Calculated properties

At the DFT-r2SCAN level, amorphous Si0.74Sc0.26O1.203N0.445 (remark: a learned potential made the glass) shows a calculated bandgap with tail states of 3.280 eV. According to DFT-r2SCAN, amorphous Ta0.45Si0.41Mg0.14O1.199N0.591 (remark: a learned potential made the glass) has a calculated bandgap with tail states of 2.490 eV.